According to r²SCAN+U, TiVO3 (space group R3c) (at 600 K) has a median free path (heat carriers) of 14 nm, a median speed (heat carriers) of 4.0 km/s and a median lifetime (heat carriers) of 3.0 ps. At the PBEsol level, tetragonal MgHfBi (space group P4/nmm) (remark: without LO-TO splitting) shows a highest zone-center phonon of 229 cm⁻¹. According to r2SCAN, CaY2Si2S8 (space group Cc) has a vibrational free energy (50 K) of 45 meV/atom, a vibrational free energy (100 K) of 42 meV/atom, a vibrational free energy (200 K) of 26 meV/atom, a vibrational free energy (298 K) of 2 meV/atom, a vibrational free energy (600 K) of -114 meV/atom and a vibrational free energy (1000 K) of -325 meV/atom. At the r2SCAN level, tetragonal Y2Ir4CuP3 (space group P-4m2) shows a permittivity at 633 nm (ε1) of 8.9 and a permittivity at 633 nm (ε2) of 18. According to HSE06, Si substituting for N (site 3 of 6) in ScAlN2 (space group Pm) (1 in 12) (remark: doubtful: it includes the strain energy of another functional's geometry) has a substitution energy of 8.37 eV. According to r2SCAN, monoclinic Ca3Au2Sn2 (space group C2/m) has a bulk modulus of 50 GPa. At the r²SCAN with HSE06 band edges level, F_{O} in rhombohedral bismuth scandate (space group R3c) shows an emission width at 300 K (hole capture at charge 0) of 0.71 eV. At the r2SCAN level, cubic Ba4Ga6O12S (space group I-43m) shows a mean Bader basin volume (Ba) of 28.8 Å³, a mean Bader basin volume (Ga) of 9.5 Å³, a mean Bader basin volume (O) of 18.5 Å³ and a mean Bader basin volume (S) of 51.6 Å³. According to r2SCAN, Ca6P2NS (space group P21/c) has a mean Bader charge (Ca) of 1.38 e, a mean Bader charge (P) of -2.25 e, a mean Bader charge (N) of -2.10 e and a mean Bader charge (S) of -1.68 e. According to r²SCAN+D3(BJ), a two-dimensional (2D) nanosheet of rhombohedral titanium dichloride (space group R3m) (4 ML) (remark: doubtful) has a surface electron affinity of 3.47 eV. According to r²SCAN+rVV10, triclinic C8H5N4NaO4 (space group P-1) has a shear modulus of 8.1 GPa, a Young's modulus of 21.3 GPa, a Poisson ratio of 0.31, a density of 1.65 g/cm³, a hydrostatic bulk modulus of 15.0 GPa and a universal anisotropy index of 4.1. According to optB88-vdW, the tetragonal TiAl3N4 (100) surface (space group I4/mmm) (d_slab = 8.2 Å) has a density of states within about 0.2 eV of the Fermi level of 0.307 states/eV per atom. At the r2SCAN level, tetragonal SrAg2InS4 (space group I-42m) shows a plasma frequency of 2.51 eV, a rms Fermi velocity of 4.61 ×10⁵ m/s, a resistivity times mean free path of 38.0 ×10⁻¹⁶ Ω m², a lowest plasma frequency of 0.54 eV, a highest plasma frequency of 3.05 eV and a resistivity times mean free path along best axis of 26.1 ×10⁻¹⁶ Ω m². At the r2SCAN level, N_{O} (site 3 of 3) in tetragonal SrSm2Al2O7 (space group I4/mmm) (x_N = 14.3%) shows a net spin moment of the cell of 11 μB and a largest spin moment on one atom of 4.931 μB. At the r²SCAN+rVV10 and r²SCAN level, hexagonal RbYTe2 (space group P63/mmc) shows a mean longitudinal polar phonon of 21 meV. According to r2SCAN, tetragonal La5Zn4Sn (space group P4/mmm) has a Curie Weiss temperature of 6.5 K. At the LDA level, the tetragonal Ca5Mg (110) surface (space group P4/mmm) (d_slab = 11.1 Å) shows a surface energy of 0.56 J/m². According to r2SCAN, LiAlCr4S8 (space group F-43m) has an electrons per atom (filled shells, Al 3p) of 1.5, an electrons per atom (filled shells, Cr 3d) of 4.7, a band centre from the valence band top (filled shells, Cr 3d) of -1.84 eV, an electrons per atom (filled shells, S 3p) of 4.8 and a band centre from the valence band top (filled shells, S 3p) of -2.71 eV. According to r²SCAN+rVV10 with HSE06 band edges, Si_{As} in orthorhombic Sr3SnAs4 (space group Pnma) (8d site (0.13, 0.53, 0.96)) has an emission width at 300 K (electron capture at charge 0) of 0.26 eV. According to r2SCAN, triclinic Tl2RhNp3O12 (space group P1) has an energy above hull of 76 meV/atom, a cohesive energy of 5.42 eV/atom, a density of 7.38 g/cm³ and a formation energy with spin-orbit coupling of -2.286 eV/atom. At the r2SCAN level, CaPtAu2 (space group P4/mmm) shows a mean Bader charge (Ca) of 1.39 e, a mean Bader charge (Pt) of -0.56 e and a mean Bader charge (Au) of -0.41 e. At the r2SCAN level, monoclinic Rb2AuF6 (space group C2/m) shows an electrons per atom (filled shells, Rb 4p) of 6.0, a band centre from the valence band top (filled shells, Rb 4p) of -8.31 eV, an electrons per atom (filled shells, Au 5d) of 8.3, a band centre from the valence band top (filled shells, Au 5d) of -4.85 eV, an electrons per atom (filled shells, F 2p) of 5.6 and a band centre from the valence band top (filled shells, F 2p) of -3.17 eV. At the r2SCAN level, KCaRhCl6 (space group P-31c) shows a r2SCAN gap without the coupling of 2.31 eV. At the r²SCAN+rVV10 level, Fm-3m CsF(100) on Fddd SrN6(011), fit 2 shows a work of separation of 0.301 J/m², a shortest distance across of 2.33 Å and an interface dipole of -1.07 eV.